Q: What does r2SCAN meta-GGA give for KLi$_{6}$PtO$_{6}$ (No. 166)?
A: The cell volume V (hexagonal axes, Z = 3) is 410.8 Å³.

Task: estimate the PET-OMat-S (machine-learned potential) result for HgRhF6 (R-3).
Answer: unit-cell volume (hexagonal axes, Z = 3) 359.3 Å³